We ran DFT (r2SCAN) on NiCuSe₂ in P3m1 and found that its unit cell volume is 71.80 Å³ and its number of formula units Z is 1.